Simulation summary

When YNi$_2$Ga intermetallic [R-3m, #166] is calculated with SevenNet-l3i5 (machine-learned potential), the unit-cell volume (hexagonal axes) is 202.7 Å³ and the number of formula units Z is 3.
When the hafnium titanium oxide Hf$_2$Ti$_2$O [P-3m1, #164] is calculated with TPSS, the cell volume (Z = 1) is 81.21 Å³.
We ran GGA-PBEsol on Ni$_2$CoIn$_2$ intermetallic [P3m1, #156] and found that its cell volume V is 76.66 Å³, its number of formula units Z is 1 and its volume per atom is 15.33 Å³.
When the aluminum zirconium nitride Al$_3$Zr$_7$N$_{11}$ [P31m, #157] is calculated with r²SCAN, the cell volume (Z = 3) is 763.6 Å³.